Simulation summary

compound & functional & remark & vibrational entropy at 300 K [k_B per atom] & zero-point energy per atom [meV/atom] \\
\hline
amorphous In57Hf24Zn12Ga7 oxide & r2SCAN+rVV10 & a learned potential made the glass & 2.66 & 61.8 \\
amorphous Co–Zr–Si alloy (78 at.% Co, 11 at.% Zr and 11 at.% Si) & r²SCAN & a learned potential made the glass & 3.61 & 36.8 \\
amorphous Fe–Cu–Si–B–P–C alloy (84.7 at.% Fe, 0.7 at.% Cu, 2.8 at.% Si, 7.8 at.% B, 3.8 at.% P and 0.2 at.% C) & r²SCAN & a learned potential made the glass & 3.22 & 43.3 \\
a-As–Se–S (9 at.% As, 6 at.% Se and 85 at.% S) & r2SCAN+rVV10 & a learned potential made the glass & 4.07 & 40.7 \\
amorphous W–Mo–Si alloy (50 at.% W, 31 at.% Mo and 19 at.% Si) & r²SCAN & a learned potential made the glass & 3.93 & 34.4 \\
a-Ti$_{0.75}$Ta$_{0.25}$O$_{x}$ & r2SCAN+rVV10 & a learned potential made the glass & 2.16 & 74.0 \\
a-Hf$_{0.61}$Nb$_{0.39}$O$_{x}$ & r2SCAN+rVV10 & a learned potential made the glass & 2.38 & 69.7 \\
a-PbO-Bi$_{2}$O$_{3}$-Al$_{2}$O$_{3}$-SiO$_{2}$ (22.8 mol% PbO, 13 mol% Al$_{2}$O$_{3}$ and 5.8 mol% Bi$_{2}$O$_{3}$, balance SiO$_{2}$) & r2SCAN+rVV10 & a learned potential made the glass & 2.26 & 86.9 \\
a-Ge–As–Se (11 at.% Ge, 11 at.% As and 78 at.% Se) & r2SCAN+rVV10 & a learned potential made the glass & 5.09 & 26.5 \\
a-Fe–B–P (56 at.% Fe, 22 at.% B and 22 at.% P) & r²SCAN & a learned potential made the glass & 2.78 & 54.2 \\
a-Zr$_{0.36}$La$_{0.26}$Si$_{0.26}$Al$_{0.12}$O$_{x}$ & r2SCAN+rVV10 & a learned potential made the glass & 2.25 & 76.3 \\
amorphous lanthanum yttrium aluminum oxide (Y/(La+Y+Al) = 0.24, Al/(La+Y+Al) = 0.22) & r2SCAN+rVV10 & a learned potential made the glass & 2.74 & 59.6 \\
a-Ge–Sb–Te (38.1 at.% Ge, 9.5 at.% Sb and 52.4 at.% Te) & r2SCAN+rVV10 & a learned potential made the glass & 5.63 & 19.8 \\
a-Si–As–Se (32 at.% Si, 24 at.% As and 44 at.% Se) & r2SCAN+rVV10 & a learned potential made the glass & 4.03 & 39.4 \\
a-Al$_{0.57}$Mg$_{0.33}$Si$_{0.1}$O$_{x}$ & r2SCAN+rVV10 & a learned potential made the glass & 1.70 & 87.9 \\
amorphous Ni48Zr27P25 & r²SCAN & a learned potential made the glass & 3.57 & 38.6 \\
a-Si$_{0.535}$C$_{0.296}$N$_{0.169}$:H (29 at.% H, mass density 2.510 g cm⁻³) & r2SCAN+rVV10 & a learned potential made the glass & 1.073 & 141 \\
amorphous Fe48Y19Co17Ga16 & r²SCAN & a learned potential made the glass & 4.03 & 31.4 \\
amorphous Ta51Si34Hf15 oxide & r2SCAN+rVV10 & a learned potential made the glass & 2.26 & 81.3 \\
amorphous C55H35Si10 at 2.283 g/cm³ & r2SCAN+rVV10 & a learned potential made the glass; the glass is under strong stress & 0.713 & 204 \\
amorphous Zr45Si29Ti20Mo6 & r²SCAN & a learned potential made the glass & 3.64 & 37.2 \\
a-Si-B-O-N (cation ratio Si:B = 77:23, N/(N+O) = 0.5) & r2SCAN+rVV10 & a learned potential made the glass & 1.36 & 114 \\
a-B$_{0.55}$Si$_{0.24}$Y$_{0.21}$O$_{x}$ & r2SCAN+rVV10 & a learned potential made the glass & 1.77 & 109 \\
amorphous Zn46Si30Ga24 oxide & r2SCAN+rVV10 & a learned potential made the glass & 2.32 & 78.0 \\